Calculated properties

compound, space group, experiment, functional, bulk modulus B_0 [GPa]
Mn2IrPt, Cmmm, -, r2SCAN, 192
LaCo8P5, Pmmn, -, r2SCAN, 184
PbAl2S3, P-3m1, -, r2SCAN, 26
UPd2Si2, I4/mmm, -, PBEsol, 164
chalcopyrite CuInSe2, I-42d, bulk modulus 53.6 GPa (chalcopyrite), r2SCAN, 61
Nb4Fe7Si, P-3m1, -, r2SCAN+rVV10, 188
Pr10C4Br15, P-1, -, r2SCAN+rVV10, 29
ferric oxide, C2/m, "Fe2O3 (hematite, R-3c): bulk modulus 199 GPa (isothermal, pressure derivative assumed 4, powder XRD)", r2SCAN+U+rVV10, 177
RbCaSb, P4/nmm, -, r2SCAN+rVV10, 20
ordered CdMnSe0.5Te1.5, P3m1, -, MACE-MPA-0 (machine-learned potential), 38
GdPdZn2, Cmcm, -, r2SCAN, 92
Na3TaSe3S, Cm, -, SevenNet-0 (machine-learned potential), 18